{"compound": "NiTl₂Cl₅", "space_group": "P4/mmm", "method": "r2SCAN+U", "cell volume (8 atoms) [Å³]": 223.4, "volume per atom [Å³]": 27.92}
{"compound": "Rb₄B₆Sb₁₁", "space_group": "F23", "method": "HSE06", "cell volume [Å³]": 5769, "number of formula units Z": 8, "volume per atom [Å³]": 34.34}
{"compound": "CrFeRb₂F₆", "space_group": "I4/mmm", "method": "r2SCAN+U", "cell volume [Å³]": 301.8, "number of atoms in the cell": 20, "volume per atom [Å³]": 15.09}
{"compound": "GdBa₂O₄", "space_group": "I4/mmm", "method": "r2SCAN", "cell volume (14 atoms) [Å³]": 259.3}
{"compound": "ZrBa₂Si₂O₈", "space_group": "P4bm", "method": "r2SCAN", "cell volume [Å³]": 397.3, "number of atoms in the cell": 26, "volume per atom [Å³]": 15.28}
{"compound": "AgBe2AlS4", "space_group": "Pc", "method": "r2SCANh", "cell volume (16 atoms) [Å³]": 280.0}
{"compound": "SnWO4", "space_group": "P21/c", "method": "r2SCAN", "cell volume (24 atoms) [Å³]": 351.1}
{"compound": "CaOCl", "space_group": "C2/m", "method": "rev-vdW-DF2", "cell volume [Å³]": 233.3, "number of formula units Z": 4}
{"compound": "rock-salt HgSe", "space_group": "Fm-3m", "method": "PET-OMat-S (machine-learned potential)", "cell volume [Å³]": 196.1, "number of atoms in the cell": 8, "volume per atom [Å³]": 24.51}
{"compound": "AlSr₄P₄", "space_group": "P4₂/nmc", "method": "r2SCAN+rVV10", "cell volume [Å³]": 488.9, "number of atoms in the cell": 18, "volume per atom [Å³]": 27.16}
{"compound": "Be₂GeTiP₄", "space_group": "I4̄", "method": "MACE-MPA-0 (machine-learned potential)", "cell volume [Å³]": 296.9, "number of atoms in the cell": 16}
{"compound": "Li₅AsO₅", "space_group": "C2/m", "method": "r2SCAN", "cell volume (Z = 2) [Å³]": 189.9}
{"compound": "AlSc₂MgO₅F", "space_group": "R3m", "method": "HSE06+D3", "cell volume (hexagonal axes) [Å³]": 317.4, "number of atoms in the cell": 30}
{"compound": "Cd₄SSe₂Te", "space_group": "Pmm2", "method": "LDA", "cell volume [Å³]": 223.2, "number of atoms in the cell": 8}
{"compound": "ThOI₂", "space_group": "Cm", "method": "HSE06+D3(BJ)", "cell volume [Å³]": 218.7, "number of atoms in the cell": 8}
{"compound": "Al4Se3S", "space_group": "P3m1", "method": "r2SCAN+D3(BJ)-ATM", "cell volume (8 atoms) [Å³]": 194.3}
{"compound": "Fe₃V", "space_group": "Pm3̄m", "method": "LDA", "cell volume [Å³]": 41.42, "number of atoms in the cell": 4}
{"compound": "AlIn₂BN₄", "space_group": "I4̄", "method": "PBEsol+D3(BJ)", "cell volume (Z = 2) [Å³]": 176.8}
{"compound": "Eu4Sn3S2Te5", "space_group": "Cm", "method": "MACE-MPA-0 (machine-learned potential)", "cell volume [Å³]": 896.2, "number of atoms in the cell": 28, "volume per atom [Å³]": 32.01}
{"compound": "InAg₂", "space_group": "P6₃/mmc", "method": "revPBE", "cell volume (Z = 2) [Å³]": 124.1}
{"compound": "CuNiZr₄", "space_group": "I422", "method": "OFR2", "cell volume [Å³]": 218.9, "number of formula units Z": 2}
{"compound": "Ni₇VSi₁₆", "space_group": "Fm3̄m", "method": "r2SCAN", "cell volume (96 atoms) [Å³]": 1273}
{"compound": "Al₃Au₂Nd", "space_group": "P6/mmm", "method": "r2SCAN", "cell volume [Å³]": 114.8, "number of formula units Z": 1, "volume per atom [Å³]": 19.14}
{"compound": "hexagonal-diamond Ge", "space_group": "P63/mmc", "method": "Tersoff (force field)", "cell volume [Å³]": 90.51, "number of atoms in the cell": 4}